First-principles data

BiInCl6 in R-3, rhombohedral; DFT-r2SCAN; unit-cell volume (hexagonal axes) 648.0 Å³; number of formula units Z 3
Mg2SeTe in P3m1, trigonal; DFT-PBEsol; cell volume 118.3 Å³; number of formula units Z 1
Co5Ni4 in I4/mmm, tetragonal; MEAM (force field); unit-cell volume (18 atoms) 197.8 Å³
CoAg3 in P-6m2, hexagonal; DFT-PBE; unit cell volume (Z = 1) 64.88 Å³; volume per atom 16.22 Å³
Gd2C2Cl in C2/c, monoclinic; DFT-r2SCAN; unit cell volume (Z = 4) 368.4 Å³
ZrSn3O8 in Cmmm, orthorhombic; DFT-r2SCAN; unit cell volume 295.4 Å³; number of atoms in the cell 24; volume per atom 12.31 Å³
Pd4Se in P-421c; SCAN+rVV10; volume of the conventional unit cell 153.9 Å³; number of atoms in the cell 10; volume per atom 15.39 Å³
NbMoN2 in Pmm2, orthorhombic; DFT-PBEsol; unit-cell volume (4 atoms) 41.04 Å³
As2WTe3 in P-3m1, trigonal; DFT (LDA); unit cell volume (Z = 2) 289.7 Å³
K2SrCd2Te4 in C2/m, monoclinic; MACE-MPA-0+D3(BJ) (machine-learned potential); cell volume (Z = 2) 634.8 Å³; volume per atom 35.27 Å³
CdZn3Se4 in R3m, rhombohedral; PET-OMat-S (machine-learned potential); cell volume (hexagonal axes) 603.0 Å³; number of formula units Z 3
NaPb4B3N6 in Im-3m, cubic; WC; volume of the conventional unit cell (28 atoms) 431.4 Å³
Mg10TlIn in C2, monoclinic; PET-MAD-S 1.6 (machine-learned potential); unit cell volume 544.5 Å³; number of formula units Z 2
C10H15N3S8 in P1, triclinic; r2SCAN+D3(BJ); volume of the conventional unit cell 457.2 Å³; number of formula units Z 1; volume per atom 12.70 Å³
LiTiRhPb in F-43m, cubic; DFT-r2SCAN; unit cell volume 256.8 Å³; number of formula units Z 4; volume per atom 16.05 Å³
ordered Mg0.75Zn0.25Se in Pm-3m, cubic; DFT-PBE; unit-cell volume 164.3 Å³; number of atoms in the cell 8
PbNbCSn in P3m1; DFT-PBE; unit cell volume 88.69 Å³; number of atoms in the cell 4
Na2Ca5I12 in C2/m; DFT-r2SCAN; cell volume (Z = 2) 1571 Å³
(NH4)2Ni(H2P2O7)2·2H2O in P-1, triclinic; r2SCAN+U+rVV10; unit-cell volume 351.0 Å³; number of formula units Z 1
MgLaInO4 in I4mm, tetragonal; DFT-PBEsol; cell volume 175.4 Å³; number of atoms in the cell 14
Sc2SeS in R3m, rhombohedral; MS2; volume of the unit cell (hexagonal axes) 226.7 Å³; number of formula units Z 3
TiTaGe2Si2 in F222, orthorhombic; DFT-PBEsol; unit-cell volume 357.1 Å³; number of formula units Z 4; volume per atom 14.88 Å³
half-Heusler VRuSb; r2SCAN+rVV10; cell volume V 215.0 Å³; number of formula units Z 4
L21 LuCu2In; DFT (LDA); cell volume 257.5 Å³; number of atoms in the cell 16
KScS2 in P-3m1, trigonal; DFT-HSE06; unit-cell volume (Z = 1) 93.22 Å³
LiGa(SO4)2 in C2/m; DFT-r2SCAN; conventional cell volume (24 atoms) 262.3 Å³
NaScSe2 in R-3m; HSEsol; unit cell volume (hexagonal axes) 268.7 Å³; number of formula units Z 3; volume per atom 22.39 Å³
SrAlGaGe2O8 in P3, trigonal; SevenNet-l3i5 (machine-learned potential); volume of the unit cell 200.5 Å³; number of atoms in the cell 13; volume per atom 15.42 Å³
FePt2Ni in Cmmm, orthorhombic; CHGNet 0.3.0 (machine-learned potential); unit cell volume 108.0 Å³; number of atoms in the cell 8
InGaSb2 in Cm, monoclinic; DFT-HSE06; unit cell volume 510.5 Å³; number of formula units Z 4; volume per atom 31.91 Å³
ZrGaAl2 in I4/mmm, tetragonal; DFT-PBEsol; unit cell volume 137.8 Å³; number of atoms in the cell 8
TiNiSi2 in Pmn21, orthorhombic; SevenNet-l3i5 (machine-learned potential); cell volume V (8 atoms) 106.2 Å³